First-principles data

| crystal | symmetry | method | bulk over shear modulus | longitudinal sound speed [km/s] | transverse sound speed [km/s] | mean sound speed [km/s] | Debye temperature [K] | minimum lattice thermal conductivity [W/(m K)] |
|---|---|---|---|---|---|---|---|---|
| Gd2SCl4 | C2/c | DFT-r2SCAN | 2.29 | 4.10 | 2.15 | 2.41 | 249 | 0.56 |